intermetallic Mg₂TiRh₄Sn in P4/mmm, tetragonal by r2SCAN -> unscreened plasma energy of free electrons 3.71 eV, least unscreened plasma energy over polarisations 3.33 eV, lowest plasmon 15.88 eV, sunlight absorbed by an opaque piece 47 %, daylight through a 10 nm film 19 %, width of hyperbolic range 0.00 eV
Cu₂ZnSbS₄ in I4̄2m, tetragonal by r2SCAN -> unscreened plasma energy of free electrons 1.97 eV, least unscreened plasma energy over polarisations 1.21 eV, lowest plasmon 17.85 eV, interband onset 0.41 eV, sunlight absorbed by an opaque piece 73 %, daylight through a 10 nm film 56 %
palladium zinc silicide (Pd₂ZnSi₂) in C2/m, monoclinic by r2SCAN -> unscreened plasma energy of free electrons 5.53 eV, least unscreened plasma energy over polarisations 4.91 eV, lowest plasmon 16.91 eV, sunlight absorbed by an opaque piece 44 %, daylight through a 10 nm film 23 %, width of hyperbolic range 0.00 eV
Ho2Mo2C3 in C2/m by r2SCAN -> unscreened plasma energy of free electrons 3.04 eV, least unscreened plasma energy over polarisations 2.43 eV, lowest plasmon 18.04 eV, plasmonic quality −ε1/ε2 at 633 nm 0.05, sunlight absorbed by an opaque piece 48 %, daylight through a 10 nm film 33 %
iridium tin boride (Ir₇Sn₄B₃) in P6₃/m, hexagonal by r2SCAN -> unscreened plasma energy of free electrons 2.45 eV, least unscreened plasma energy over polarisations 2.19 eV, lowest plasmon 22.12 eV, sunlight absorbed by an opaque piece 48 %, daylight through a 10 nm film 29 %, width of hyperbolic range 0.00 eV
palladium selenide (Pd₃Se₂) in R32, rhombohedral by r2SCAN -> unscreened plasma energy of free electrons 3.42 eV, lowest plasmon 15.00 eV, plasmonic quality −ε1/ε2 at 633 nm 0.24, sunlight absorbed by an opaque piece 40 %, daylight through a 10 nm film 30 %, width of hyperbolic range 0.00 eV
intermetallic YZrCu in Cmcm, orthorhombic by r2SCAN -> unscreened plasma energy of free electrons 3.28 eV, least unscreened plasma energy over polarisations 1.96 eV, lowest plasmon 13.58 eV, plasmonic quality −ε1/ε2 at 633 nm 0.06, sunlight absorbed by an opaque piece 42 %, daylight through a 10 nm film 24 %
intermetallic CaHfNi₂Al₄ in Amm2, orthorhombic by r2SCAN -> unscreened plasma energy of free electrons 3.57 eV, least unscreened plasma energy over polarisations 2.52 eV, lowest plasmon 15.26 eV, sunlight absorbed by an opaque piece 43 %, daylight through a 10 nm film 21 %, width of hyperbolic range 0.00 eV
intermetallic Pd₆CuAg in P4/mmm, tetragonal by r2SCAN -> unscreened plasma energy of free electrons 6.23 eV, least unscreened plasma energy over polarisations 6.11 eV, lowest plasmon 7.47 eV, plasmonic quality −ε1/ε2 at 633 nm 0.70, sunlight absorbed by an opaque piece 28 %, daylight through a 10 nm film 25 %
intermetallic Sr₂Pt₃Zn₄Ga in P4̄m2, tetragonal by r2SCAN -> unscreened plasma energy of free electrons 4.74 eV, least unscreened plasma energy over polarisations 3.87 eV, lowest plasmon 11.57 eV, plasmonic quality −ε1/ε2 at 633 nm 0.64, sunlight absorbed by an opaque piece 33 %, daylight through a 10 nm film 31 %
magnesium cobalt iridium carbide (MgCo₂IrC) in P4/mmm, tetragonal by r2SCAN -> unscreened plasma energy of free electrons 3.15 eV, lowest plasmon 16.63 eV, plasmonic quality −ε1/ε2 at 633 nm 0.07, sunlight absorbed by an opaque piece 46 %, daylight through a 10 nm film 24 %, width of hyperbolic range 0.00 eV
Sc3HfSi8 in Pmm2 by r2SCAN -> unscreened plasma energy of free electrons 4.58 eV, least unscreened plasma energy over polarisations 2.67 eV, lowest plasmon 17.57 eV, sunlight absorbed by an opaque piece 42 %, daylight through a 10 nm film 22 %, width of hyperbolic range 0.00 eV